{"compound": "eta-Ti4Ni2O", "method": "PBEsol", "spin moment at the Ni site [Bohr magnetons]": 0.05}